Calculations on Sr2N2H (C2/c, no. 15) with hybrid DFT (HSE06) yield a cell volume V of 357.7 Å³, a number of formula units Z of 4 and a volume per atom of 17.89 Å³.

With DFT (PBE), we obtain for Pt2Al (Fm-3m, no. 225) a cell volume V of 197.5 Å³ and a number of atoms in the cell of 12.

With MACE-MPA-0 (machine-learned potential), we obtain for Ba3In2BiSb3 (Cm, no. 8) a cell volume V (Z = 2) of 678.1 Å³.

With PET-OMat-S (machine-learned potential), we obtain for Ni3In (Pm-3m) a cell volume V (Z = 1) of 51.99 Å³.

With DFT (r2SCAN), we obtain for AgGaSnSiP4 (I-4, no. 82) a cell volume V of 341.6 Å³, a number of atoms in the cell of 16 and a volume per atom of 21.35 Å³.

With MACE-MPA-0 (machine-learned potential), we obtain for TeSe3O8 (C2, no. 5) a cell volume V (Z = 2) of 379.8 Å³ and a volume per atom of 15.82 Å³.

With rev-vdW-DF2, we obtain for scandium(III) sulfide (Sc2S3) (R-3m, no. 166) a cell volume V (hexagonal axes, 15 atoms) of 332.0 Å³.

Calculations on europium digermanide (EuGe2) (P6/mmm, no. 191) with DFT (PBE) yield a cell volume V of 70.86 Å³ and a number of atoms in the cell of 3.

Calculations on Ga5BN4P2 (P3m1) with DFT (PBEsol) yield a cell volume V of 152.9 Å³ and a number of formula units Z of 1.

With DFT (PBEsol), we obtain for lithium arsenate (Li3AsO4) (P-43n, no. 218) a cell volume V (Z = 2) of 164.0 Å³ and a volume per atom of 10.25 Å³.

Calculations on NaSr2Pd (C2/m) with DFT (r2SCAN) yield a cell volume V (Z = 4) of 596.3 Å³ and a volume per atom of 37.27 Å³.

With HISS, we obtain for TaIr3Al2 (P4/mmm, no. 123) a cell volume V (6 atoms) of 83.57 Å³ and a volume per atom of 13.93 Å³.

Calculations on β′-molybdenum trioxide (P21/c, no. 14) with r2SCAN+U+rVV10 yield a cell volume V (Z = 8) of 408.3 Å³.

Calculations on Sr3Pt3Zn (Cmcm, no. 63) with r2SCAN+rVV10 yield a cell volume V (Z = 4) of 675.1 Å³.

With r2SCAN+rVV10, we obtain for Ba3SbAs (P21/c, no. 14) a cell volume V (20 atoms) of 815.2 Å³ and a volume per atom of 40.76 Å³.

Calculations on YScIn2N4 (P2/m, no. 10) with PET-OMat-S+D3(BJ) (machine-learned potential) yield a cell volume V (8 atoms) of 102.0 Å³.